First-principles data

formula  space group  system  theory  remark  result
ordered Mg2.75Zn2.25Ag  Cmmm  -  r²SCAN  -  minimum silver–zinc bond distance d_min 2.64 Å; minimum magnesium–silver bond distance d_min 2.80 Å; minimum magnesium–zinc bond distance d_min 2.81 Å
Lu2B  Fm-3m  -  PBEsol  -  calculated band gap 0.0 eV
TiTa3S6  P6322  -  r²SCAN  -  density of electronic states at εF 0.079 per eV per atom
BaMnBr5  C2/c  -  r2SCAN+U+rVV10  -  convex hull distance ΔE_hull 77 meV/atom; D_calc 4.77 g/cm^3
Ag2CdSnSe4  I-42m  electrons  r2SCAN+SOC  The undoped crystal's own electrons and holes change the coefficient by 10 μV/K or more up to 10¹⁸ per cm³ at 600 K and up to 10¹⁹ at 900 K, and the second set's often at heavier doping and lower temperature too. Those values hang on the gap, and on giving electrons and holes the same relaxation time. r2SCAN usually makes a gap too narrow. HSE06 gives these bands a gap of 0.65 eV  S at carrier concentration 1e+18 cm⁻³ and T = 300 K -133 uV/K; S at carrier concentration 1e+19 cm⁻³ and T = 300 K -52 uV/K
CuIn2Ge2N5  Cmc21  -  r²SCAN  -  calculated band gap 0.7 eV
C13H11ClO3  P21  -  r2SCAN+rVV10  -  B/G ratio 2.14; longitudinal elastic wave velocity (vl) 3.60 km/s; transverse speed of sound 1.93 km/s; average sound speed v_avg 2.16 km/s; ΘD 302 K; κph,min 0.92 W/mK
L12 TiPd3  -  +3% uniaxial strain along [111], other dimensions held  r²SCAN  -  lowest Γ-point phonon frequency excluding acoustic modes (imaginary reported as negative) 106.1 cm⁻¹